Simulation summary

Nb3B4 (Immm, No. 71)
functional: r²SCAN
isochoric heat capacity (50 K): 7.0 J/(mol K)
isochoric heat capacity (100 K): 36.4 J/(mol K)
isochoric heat capacity (200 K): 88.2 J/(mol K)
isochoric heat capacity (298 K): 121.1 J/(mol K)
isochoric heat capacity (600 K): 157.5 J/(mol K)
isochoric heat capacity (1000 K): 168.0 J/(mol K)

SrCaMgBi2 (Cmc21, No. 36)
functional: r2SCAN+rVV10
isochoric heat capacity (50 K): 60.0 J/(mol K)
isochoric heat capacity (100 K): 95.5 J/(mol K)
isochoric heat capacity (200 K): 115.5 J/(mol K)
isochoric heat capacity (298 K): 120.5 J/(mol K)
isochoric heat capacity (600 K): 123.5 J/(mol K)
isochoric heat capacity (1000 K): 124.5 J/(mol K)

Nb3Au (Pm-3n), +3% biaxial strain in the (111) plane, other dimensions held
functional: PBEsol+DMFT
electronic heat capacity coefficient γ: 23.584 mJ/(mol K²)
measured: unstrained Nb3Au (A15, Pm-3n): Sommerfeld coefficient 22.84 mJ/(mol K²)

MgCd3Se2Te2 (Cmm2, No. 35)
functional: PET-OMAD-S (machine-learned potential)
lowest optical phonon at the zone centre (negative if imaginary): 33.50 cm⁻¹
mean linear thermal expansion coefficient at 300 K: 3.888 10⁻⁶/K
mean Grüneisen parameter at 300 K: 0.390
heat capacity at constant pressure at 300 K: 192.32 J/(mol K)
entropy at 298.15 K: 350.32 J/(mol K)

BaCd (Pm-3m)
functional: r²SCAN
energy above hull: 0.0 meV/atom
cohesive energy: 1.90 eV/atom
states at Fermi level: 0.71 per eV per atom
unenhanced Sommerfeld coefficient: 3.34 mJ/(mol K²)
density: 5.45 g/cm³

Cs3BiO3 (P213, No. 198)
functional: r2SCAN+rVV10
isochoric heat capacity (50 K): 81.2 J/(mol K)
isochoric heat capacity (100 K): 118.3 J/(mol K)
isochoric heat capacity (200 K): 146.3 J/(mol K)
isochoric heat capacity (298 K): 158.9 J/(mol K)
isochoric heat capacity (600 K): 170.1 J/(mol K)
isochoric heat capacity (1000 K): 172.9 J/(mol K)

GeSnO4 (Cmmm)
functional: GGA-PBEsol
lowest optical phonon at the zone centre (negative if imaginary): 116.6 cm⁻¹
mean linear thermal expansion coefficient at 300 K: 4.525 10⁻⁶/K
mean Grüneisen parameter at 300 K: 0.997
heat capacity at constant pressure at 300 K: 110.16 J/(mol K)
entropy at 298.15 K: 101.58 J/(mol K)

Y12Ni6Pb (Im-3)
functional: r²SCAN
energy above hull: 0.0 meV/atom
cohesive energy: 4.59 eV/atom
states at Fermi level: 0.85 per eV per atom
unenhanced Sommerfeld coefficient: 38.0 mJ/(mol K²)
density: 5.82 g/cm³
formation energy with spin-orbit coupling: -0.367 eV/atom

Y3SnSe2 (Immm, No. 71)
functional: r2SCAN+rVV10
energy above hull: 0.0 meV/atom
cohesive energy: 5.36 eV/atom
states at Fermi level: 0.29 per eV per atom
unenhanced Sommerfeld coefficient: 4.14 mJ/(mol K²)
density: 5.81 g/cm³
formation energy with spin-orbit coupling: -1.708 eV/atom

Y5W2C7 (Cmmm, No. 65)
functional: r²SCAN
energy above hull: 0.0 meV/atom
cohesive energy: 6.90 eV/atom
states at Fermi level: 0.17 per eV per atom
unenhanced Sommerfeld coefficient: 5.6 mJ/(mol K²)
density: 7.30 g/cm³
formation energy with spin-orbit coupling: -0.475 eV/atom

La2Ni2FeRuAl4 (P-4m2, No. 115)
functional: PBEsol+DMFT
electronic heat capacity coefficient γ: 44.01 mJ/(mol K²)

Ti3Ga (Pm-3n, No. 223)
functional: PET-OMAD-S (machine-learned potential)
lowest optical phonon at the zone centre (negative if imaginary): 131.1 cm⁻¹
mean linear thermal expansion coefficient at 300 K: 12.60 10⁻⁶/K
mean Grüneisen parameter at 300 K: 1.694
heat capacity at constant pressure at 300 K: 95.72 J/(mol K)
entropy at 298.15 K: 123.28 J/(mol K)

La4Rh7Sb6 (Im-3m, No. 229)
functional: r²SCAN
energy above hull: 32 meV/atom
cohesive energy: 4.99 eV/atom
states at Fermi level: 0.58 per eV per atom
unenhanced Sommerfeld coefficient: 23.3 mJ/(mol K²)
density: 9.16 g/cm³
formation energy with spin-orbit coupling: -0.920 eV/atom

BeCdGe2P4 (I-4, No. 82)
functional: PET-OMAD-S (machine-learned potential)
mean linear thermal expansion coefficient at 300 K: 4.635 10⁻⁶/K
mean Grüneisen parameter at 300 K: 0.614
heat capacity at constant pressure at 300 K: 170.08 J/(mol K)
entropy at 298.15 K: 203.60 J/(mol K)

TaPd6Cu (P4/mmm, No. 123)
functional: r²SCAN
energy above hull: 0.0 meV/atom
cohesive energy: 4.89 eV/atom
states at Fermi level: 0.66 per eV per atom
unenhanced Sommerfeld coefficient: 12.40 mJ/(mol K²)
density: 12.45 g/cm³
formation energy with spin-orbit coupling: -0.336 eV/atom

BaYTl2 (P4/mmm)
functional: r²SCAN
energy above hull: 17 meV/atom
cohesive energy: 3.08 eV/atom
states at Fermi level: 0.62 per eV per atom
unenhanced Sommerfeld coefficient: 5.84 mJ/(mol K²)
density: 8.18 g/cm³
formation energy with spin-orbit coupling: -0.555 eV/atom

La6As2TeS3 (C2/m, No. 12)
functional: r2SCAN+rVV10
energy above hull: 29 meV/atom
cohesive energy: 5.76 eV/atom
states at Fermi level: 0.41 per eV per atom
unenhanced Sommerfeld coefficient: 11.6 mJ/(mol K²)
density: 5.97 g/cm³
formation energy with spin-orbit coupling: -2.155 eV/atom

Sc2Fe2CoAl (C2/m, No. 12)
functional: PBEsol+DMFT
electronic heat capacity coefficient γ: 74.64 mJ/(mol K²)

GeAsSe (Pnna, No. 52)
functional: r2SCAN+rVV10
isochoric heat capacity (50 K): 24.9 J/(mol K)
isochoric heat capacity (100 K): 46.8 J/(mol K)
isochoric heat capacity (200 K): 64.8 J/(mol K)
isochoric heat capacity (298 K): 69.9 J/(mol K)
isochoric heat capacity (600 K): 73.5 J/(mol K)
isochoric heat capacity (1000 K): 74.4 J/(mol K)

YCo2Ga2 (I4/mmm, No. 139)
functional: PBEsol+DMFT
electronic heat capacity coefficient γ: 7.445 mJ/(mol K²)

ZrCr6Ge6 (P6/mmm, No. 191)
functional: PBEsol+DMFT
electronic heat capacity coefficient γ: 34.33 mJ/(mol K²)

CuCrIrO6 (P-31c, No. 163)
functional: r²SCAN
energy above hull: 154 meV/atom
cohesive energy: 4.63 eV/atom
states at Fermi level: 0.17 per eV per atom
unenhanced Sommerfeld coefficient: 3.69 mJ/(mol K²)
density: 7.31 g/cm³
formation energy with spin-orbit coupling: -1.137 eV/atom

Ti2PtSi2 (P4/mbm, No. 127)
functional: r²SCAN
energy above hull: 21 meV/atom
cohesive energy: 5.82 eV/atom
states at Fermi level: 0.59 per eV per atom
unenhanced Sommerfeld coefficient: 6.95 mJ/(mol K²)
density: 7.84 g/cm³
formation energy with spin-orbit coupling: -0.935 eV/atom

NbNi2 (I4/mmm)
functional: PBEsol+DMFT
electronic heat capacity coefficient γ: 4.608 mJ/(mol K²)